Within r2SCAN, Si in dilute solid solution in AuCaIn₂ (Cmcm) (remark: it replaces In; with a chemical potential of -0.26 eV for the replaced atom) is found to have a heat of solution from its element of 0.57 eV.
The Ta vacancy (VTa) in Li₄Nb₃O₁₂Ta (R3) was studied in HSE06, where its transition level above valence band (0/-5) equals 2.47 eV and its transition level below conduction band (0/-5) equals 2.65 eV.
Within r2SCAN shifted to the HSE06 gap, KS₈Sc₅ (C2/m) is found to have a refractive index at 589 nm (at 16° from c) of 2.55, a refractive index at 589 nm (at 31° from a) of 2.64 and a refractive index at 589 nm (along b) of 2.71.
Within r2SCAN with spin–orbit coupling, Cl₆Li₂ScTl (R3̄) is found to have a valence spin splitting of 0.00 meV, a valence spin splitting coefficient α of 0.00 eV Å, a conduction split off energy of 0.16 eV, a conduction spin splitting of 0.00 meV and a conduction spin splitting coefficient α of 0.00 eV Å.
Within r2SCAN with HSE06's shift, amorphous Sb₁₄Te₈₆ (at.%) is found to have a refractive index at 1550 nm of 4.911.
CaO₉W₃ (P2₁/m) was studied in r2SCAN, where its formation energy equals -2.5 eV/atom.
Mg₄SSe₄Zn (P1) (-3% uniaxial strain along [001]) was studied in r2SCAN, where its mean electron effective mass equals 0.21 m_e.
Within r2SCAN+rVV10, AlS (P63/mmc) is found to have a formation energy of -1.0 eV/atom.
Within HSE06, Se on Ge's site in β-GeSe2 (P21/c) (site 4e at 0.16 0.5 0.3) (remark: further charges may be stable) is found to have a transition level above valence band (+2/0) of 0.69 eV, a transition level below conduction band (+2/0) of 1.82 eV, a transition level above valence band (0/-2) of 1.95 eV and a transition level below conduction band (0/-2) of 0.56 eV.
Within r2SCAN, Co₂Sc₆Si (P6̄2m) is found to have a shear modulus of 25 GPa and a Young's modulus of 68 GPa.
Within SCAN+rVV10, BaCd₂Sb (P4mm) is found to have a formation energy of -0.4 eV/atom.
KAu3S2 (R-3m) was studied in MACE-MPA-0 (machine-learned potential), where its shear modulus (Hill average) equals 11.77 GPa, its Young's modulus (Hill average) equals 32.60 GPa, its elastic constant C11 equals 61.85 GPa, its elastic constant C12 equals 35.88 GPa, its elastic constant C13 equals 37.61 GPa and its elastic constant C33 equals 80.65 GPa.